First-principles data

With r2SCAN+rVV10 shifted to the HSE06 gap, we obtain for MnCsAs (P4/nmm) an ordinary index no at 589 nm (E ⊥ c) of 3.40 and a nc(589 nm) of 3.03.
With r2SCAN, we obtain for Ga5Ir2La (Immm) a Drude plasma frequency of 4.63 eV, an RMS Fermi velocity of 6.26 ×10⁵ m/s, a λ × ρ0 of 15.1 ×10⁻¹⁶ Ω m², a minimum unscreened plasma frequency of 3.86 eV, a maximum plasma frequency of 5.24 eV and a ρλ product along the best axis of 12.1 ×10⁻¹⁶ Ω m².
Calculations on CoCs2Se2 (Ibam) with r2SCAN+rVV10 shifted to the HSE06 gap yield an a-axis refractive index at 589 nm of 2.03, a refractive index nb at 589 nm of 2.03 and a nc(589 nm) of 2.23.
With r2SCAN, we obtain for SrGeTeO6 (P312) a linear pressure coefficient of Eg of 51.7 meV/GPa, a calculated hydrostatic deformation potential of the gap (dE_g/dlnV) of -5.29 eV, a calculated direct-gap volume deformation potential aV of -5.59 eV and a bulk modulus of 102 GPa.